Calculated properties

compound  space group  functional  remark  result
Ta<sub>3</sub>Cu<sub>5</sub>  No. 123  MACE-MPA-0 (machine-learned potential)  -  cell volume (Z = 1) 114.5 Å³; volume per atom 14.31 Å³
CaMgZn<sub>2</sub>Cd  No. 119  rVV10  -  cell volume (10 atoms) 224.8 Å³
Mg<sub>4</sub>Rh<sub>2</sub>Ag  No. 166  r2SCAN  -  cell volume (hexagonal axes, 21 atoms) 365.6 Å³
Ru<sub>3</sub>As<sub>2</sub>P<sub>4</sub>  No. 58  r2SCAN  -  cell volume (Z = 2) 275.8 Å³
ordered Zr<sub>0.5</sub>Ti<sub>0.5</sub>O<sub>2</sub>  No. 115  PET-OMat-S (machine-learned potential)  -  cell volume 65.22 Å³; number of atoms in the cell 6
rock-salt TlCl  Fm-3m  PBEsol  -  cell volume 251.8 Å³; number of atoms in the cell 8; volume per atom 31.48 Å³
cubic indium(III) phosphide  No. 216  LDA  -  cell volume (8 atoms) 197.1 Å³; volume per atom 24.63 Å³
BaHfP<sub>2</sub>  No. 12  PBEsol  -  cell volume 188.3 Å³; number of formula units Z 2
NaInAs  P-1  HSE06  -  cell volume 162.6 Å³; number of formula units Z 2
KMnCl<sub>3</sub> (potassium manganese trichloride)  No. 221  PBEsol  -  cell volume (Z = 1) 119.2 Å³
Ag<sub>2</sub>S (silver(I) sulfide)  No. 224  MACE-MPA-0 (machine-learned potential)  -  cell volume 163.0 Å³; number of atoms in the cell 6; volume per atom 27.17 Å³
Ba<sub>2</sub>AlInO<sub>5</sub>  No. 42  PBEsol  -  cell volume 550.0 Å³; number of atoms in the cell 36
BaMgSiS<sub>4</sub>  No. 40  r2SCAN+rVV10  -  cell volume (Z = 4) 707.8 Å³
BaGa  No. 74  PET-OMat-S (machine-learned potential)  doubtful: it relaxed to a cell whose proportions differ from the given one's by over 8%  cell volume 258.5 Å³; number of formula units Z 4; volume per atom 32.31 Å³
ZrGaAl<sub>2</sub>  No. 139  LDA  -  cell volume (Z = 2) 134.1 Å³
Na<sub>2</sub>F  No. 164  LDA  -  cell volume (3 atoms) 54.08 Å³
HfIrAuIn  No. 216  HSE12s+SOC  -  cell volume (16 atoms) 287.7 Å³
In4TeSe2S  Cm  PET-OMat-S (machine-learned potential)  -  cell volume 478.5 Å³; number of formula units Z 2
C<sub>11</sub>H<sub>8</sub>ClN<sub>5</sub>O<sub>7</sub>  No. 2  r2SCAN+rVV10  -  cell volume (Z = 2) 649.0 Å³; volume per atom 10.14 Å³
AuInS<sub>2</sub>  No. 122  r2SCAN  -  cell volume (16 atoms) 386.7 Å³; volume per atom 24.17 Å³
Rb2NiI5  I4mm  r2SCAN+U+rVV10  -  cell volume 659.0 Å³; number of atoms in the cell 16
Cd2ZnSe3  Cc  vdW-DF2  -  cell volume 717.0 Å³; number of formula units Z 4; volume per atom 29.88 Å³
Li2ZrF6  P-31m  vdW-DF-cx  -  cell volume 101.5 Å³; number of formula units Z 1
FeCoNi10  C2/m  MEAM (force field)  -  cell volume (Z = 2) 265.3 Å³; volume per atom 11.06 Å³
HfTiSi2  R-3m  PET-OMat-S (machine-learned potential)  -  cell volume (hexagonal axes) 213.8 Å³; number of atoms in the cell 12; volume per atom 17.82 Å³
LaSn  No. 221  PBE  -  cell volume (2 atoms) 62.54 Å³; volume per atom 31.27 Å³
Ta2NbCN2  Pm  MACE-MPA-0 (machine-learned potential)  -  cell volume 70.08 Å³; number of formula units Z 1
K<sub>2</sub>LiP  No. 63  MS1  -  cell volume (16 atoms) 448.3 Å³
BaAl<sub>2</sub>O<sub>4</sub> (barium monoaluminate)  No. 182  PBEsol  -  cell volume 206.6 Å³; number of formula units Z 2
La<sub>5</sub>RhIn<sub>2</sub>  No. 140  r2SCAN+rVV10  -  cell volume (32 atoms) 978.2 Å³; volume per atom 30.57 Å³
SrCaFeN<sub>2</sub>  No. 12  PET-OMat-S (machine-learned potential)  not the ground state  cell volume (Z = 4) 351.3 Å³
Li<sub>2</sub>WO<sub>4</sub> (lithium tungsten oxide)  No. 63  PBE  -  cell volume 346.6 Å³; number of atoms in the cell 28